BaCu2Ga3 in P6/mmm, hexagonal by DFT (r2SCAN) -> magnitude of e²qQ/h at the Cu site 7.00 MHz, max. NQR freq. (Cu) 3.50 MHz, Vzz(Ga) -4.67 ×10²¹ V/m², electric field gradient asymmetry η at the gallium nucleus 0.26, magnitude of e²qQ/h at the Ga site 19.3 MHz, max. NQR freq. (Ga) 9.76 MHz
NbGa in Cmcm, orthorhombic by DFT (r2SCAN) -> magnitude of e²qQ/h at the Ga site 2.76 MHz, max. NQR freq. (Ga) 1.44 MHz
Ba2SrZn2P4 in C2/m by r2SCAN+rVV10 -> magnitude of e²qQ/h at the Sr site 32.4 MHz, max. NQR freq. (Sr) 5.09 MHz, Vzz(Zn) -2.53 ×10²¹ V/m², electric field gradient asymmetry η at the zinc nucleus 0.35, magnitude of e²qQ/h at the Zn site 7.46 MHz, max. NQR freq. (Zn) 2.19 MHz
VPd6Cu2 in C2/m, monoclinic by DFT (r2SCAN) -> magnitude of e²qQ/h at the Cu site 8.98 MHz, max. NQR freq. (Cu) 4.51 MHz